1. MgNiO2 (space group I41/amd, #141), ε_biax = +2% in the (001) plane, all other strains zero: HSE (remark: not the ground state) calculated E_gap 3.61 eV
2. FeTe (space group P63/mmc, #194), double counting: fixed, bands: pbesol, kelvin: 600: PBEsol+DMFT at 600 K with a fixed double counting minimum of the magnetic-ion character at the VBM and at the CBM (DMFT, 0 if gapless or if the gap is set by a wide band) 0.00 %, site-averaged persistent magnetic moment μ_Fe in DMFT 2.34 μB
3. Ti2Pd2AlSb (space group I-42d, #122), carbon incorporated on the antimony sublattice (C(Sb)), growth conditions giving the lowest defect formation energy: r2SCAN with HSE06 band edges formation energy at the VBM for charge state -1 6.76 eV
4. Ta3NbTe8 (space group R-3m): rVV10 formation energy per atom -0.26 eV/atom